At the r²SCAN+rVV10 with HSE06 band edges level, R-3 CaPtF6(11-20) on P4/nmm PbBrF(001) shows a VBO (CaPtF6 relative to PbBrF) of -1.59 eV.